Calculated properties

We ran r²SCAN on intermetallic YScPdZn [Amm2] and found that its cell volume (8 atoms) is 167.4 Å³.
We ran PET-MAD-S 1.6 (machine-learned potential) on the lanthanum zirconium silicide LaZrSi [P4/nmm] and found that its cell volume (6 atoms) is 148.5 Å³ and its volume per atom is 24.75 Å³.
When Ba2TiO4 [I4/mmm] is calculated with HSE06, the cell volume is 212.5 Å³ and the number of formula units Z is 2.
When the lutetium indium sulfide Lu3InS [Pm-3m] is calculated with r²SCAN, the cell volume (Z = 1) is 124.0 Å³.
We ran MS0 on the potassium cadmium indium selenide KCd2InSe4 [I-42m] (remark: doubtful: it relaxed to a cell whose proportions differ from the given one's by over 8%) and found that its cell volume is 508.3 Å³ and its number of formula units Z is 2.
We ran r2SCAN+rVV10 on Mg2TlSn2As5 [P1] and found that its cell volume (80 atoms) is 2233 Å³.
We ran HSEsol on the cobalt magnesium silicide Co2MgSi [Fm-3m] and found that its cell volume is 172.9 Å³ and its number of formula units Z is 4.
When the beryllium gallium rhenium oxide BeGaReO6 [P21212] is calculated with r2SCAN+rVV10, the cell volume is 229.7 Å³ and the number of formula units Z is 2.
We ran PBEsol on the aluminum niobium oxide AlNbO4 [P21] and found that its cell volume (Z = 2) is 117.3 Å³.
When YRh2P2 [P4/nmm] is calculated with SevenNet-l3i5 (machine-learned potential), the cell volume (10 atoms) is 162.2 Å³.
We ran PBE on LiFe2P2 [I4/mmm] and found that its cell volume is 127.5 Å³ and its number of atoms in the cell is 10.
We ran HSE06 on intermetallic LaPt2Cu [Cmmm] and found that its cell volume is 147.2 Å³ and its number of atoms in the cell is 8.
We ran r²SCAN on the strontium calcium ruthenium oxide Sr2CaRuO6 [P21/c] and found that its cell volume is 272.4 Å³ and its number of formula units Z is 2.
We ran PBEsol on Li3SbSe4 [P-43m] and found that its cell volume (Z = 1) is 250.1 Å³.
We ran HSE06 on BiTaO4 [C2/c] and found that its cell volume is 333.8 Å³, its number of atoms in the cell is 24 and its volume per atom is 13.91 Å³.
We ran r²SCAN on the tantalum niobium carbide TaNbC2 [P4/mmm] and found that its cell volume is 44.71 Å³ and its number of formula units Z is 1.
When the calcium iridium copper carbide Ca2IrCuC [P4/mmm] is calculated with HSEsol, the cell volume is 96.62 Å³, the number of atoms in the cell is 5 and the volume per atom is 19.32 Å³.
When the aluminum nitride AlN [F-43m] is calculated with PET-OMat-S (machine-learned potential), the cell volume (8 atoms) is 85.31 Å³.
We ran r²SCAN on LaAc3Fe2Ga2O12 [R32] and found that its cell volume (hexagonal axes, Z = 3) is 742.2 Å³.
We ran HSE06 on Ni2AuCd [P4/mmm] and found that its cell volume (Z = 1) is 57.23 Å³ and its volume per atom is 14.31 Å³.
We ran LDA on TiRuTe [F-43m] and found that its cell volume (12 atoms) is 219.0 Å³.
We ran PET-MAD-S 1.6 (machine-learned potential) on ordered PbS0.5Se0.5 [R-3m] and found that its cell volume (hexagonal axes) is 337.5 Å³ and its number of atoms in the cell is 12.
When the lanthanum magnesium rhodium silicide La2MgRh3Si4 [P-4m2] is calculated with r²SCAN, the cell volume (10 atoms) is 184.3 Å³ and the volume per atom is 18.43 Å³.
When the zirconium tantalum carbide Zr2TaC2 [C2/c] is calculated with r²SCAN, the cell volume is 295.7 Å³, the number of atoms in the cell is 20 and the volume per atom is 14.79 Å³.
When intermetallic PbZn2 [P63/mmc] is calculated with PBEsol, the cell volume is 232.3 Å³ and the number of atoms in the cell is 12.
When intermetallic TaCoNi2 [I4/mmm] is calculated with r²SCAN, the cell volume (Z = 2) is 96.48 Å³.
When SrSc2O2 [I4/mmm] is calculated with r²SCAN, the cell volume is 812.8 Å³ and the number of atoms in the cell is 40.
When Ru3CdSiGe [I4/mmm] is calculated with PET-OMat-S (machine-learned potential), the cell volume (Z = 4) is 349.2 Å³ and the volume per atom is 14.55 Å³.
When K2Au2SeS5 [C2] is calculated with BLYP, the cell volume is 596.5 Å³ and the number of formula units Z is 2.
When the tungsten zirconium carbide WZrC2 [P3m1] is calculated with MACE-MPA-0 (machine-learned potential), the cell volume (Z = 4) is 224.5 Å³.
We ran SCAN on orthorhombic PtSi [Pnma] and found that its cell volume (Z = 4) is 118.2 Å³.
When intermetallic LaSc2Zn [P4mm] is calculated with HSE03+SOC, the cell volume (Z = 1) is 103.2 Å³.